{"formula": "Bi₂Pt₃Sb₂", "sg": "P2₁/c", "xc": "DFT-r2SCAN", "electronic density of states N(EF) with SO coupling [per eV per atom]": 0.38}
{"formula": "HfTiSnO6", "sg": "P42nm", "xc": "DFT-r2SCAN", "one-dimensional rms displacement of Hf atoms at 0 K [angstrom]": 0.029, "one-dimensional rms displacement of Ti atoms at 0 K [angstrom]": 0.039, "one-dimensional rms displacement of Sn atoms at 0 K [angstrom]": 0.030, "one-dimensional rms displacement of O atoms at 0 K [angstrom]": 0.054}
{"formula": "Sr₅As₄", "sg": "Cmce", "xc": "HSE06 + spin-orbit coupling", "intrinsic carrier concentration at 600 K [cm⁻³]": 1.1e+16, "intrinsic carrier concentration at 900 K [cm⁻³]": 5.7e+17}
{"formula": "Nb₂CaS₄", "sg": "Pbcm", "xc": "DFT-HSE06", "calculated electronic band gap [eV]": 1.11}